Computed values

Fr2Tl3F5 (C2/m, no. 12)
functional: r2SCAN + spin-orbit coupling
r2SCAN gap with the coupling: 2.89 eV

BaNi2SbAs (P4/nmm, no. 129)
functional: DFT (r2SCAN)
density: 7.31 g/cm³

spinel CdGa2O4
functional: DFT (PBEsol)
mean lattice thermal conductivity at 300 K: 11.71 W/(m K)
mean lattice thermal conductivity at 300 K with a single isotope of each element: 11.84 W/(m K)

Tl2CS3 (C2/c)
functional: r2SCAN+rVV10
rms displacement along one axis at 0 K (Tl): 0.048 Å
rms displacement along one axis at 0 K (C): 0.062 Å
rms displacement along one axis at 0 K (S): 0.064 Å

RbPbVO5 (C2/c, no. 15)
functional: DFT (r2SCAN)
nearest neighbours (V–O): 1.71 Å
nearest neighbours (Pb–O): 2.05 Å
nearest neighbours (Rb–O): 2.66 Å

MgHfZn (P4/nmm, no. 129)
functional: MACE-MPA-0 (machine-learned potential)
remark: doubtful: it relaxed to a cell whose proportions differ from the given one's by over 8%; without LO-TO splitting
highest zone-center phonon frequency: 218 cm-1

FeIr5 (P2/m, no. 10)
functional: r2SCAN + spin-orbit coupling
magnetic anisotropy constant: 3.60 MJ/m³
magnetic anisotropy energy: 1.9 meV per magnetic atom

BiCu3O4 (Pbcm)
functional: r2SCAN+rVV10
net magnetic moment: 0.0 μB/atom

FePt6In (P4/mmm, no. 123)
functional: DFT (r2SCAN)
plasma frequency: 3.73 eV
rms Fermi velocity: 3.44 ×10⁵ m/s
resistivity times mean free path: 13.4 ×10⁻¹⁶ Ω m²
lowest plasma frequency: 3.41 eV
highest plasma frequency: 3.88 eV
resistivity times mean free path along best axis: 12.3 ×10⁻¹⁶ Ω m²

Mg2Y3Al (P-3m1, no. 164)
functional: DFT (PBEsol)
formation energy: -0.2 eV/atom

Sr6P2NCl3 (C2/m, no. 12)
functional: r2SCAN+rVV10
nearest neighbours (Sr–N): 2.66 Å
nearest neighbours (Sr–P): 2.95 Å
nearest neighbours (Sr–Cl): 3.09 Å

Ca2MgO3 (Cmc2_1, no. 36)
functional: DFT (r2SCAN)
net magnetic moment: 0.0 μB/atom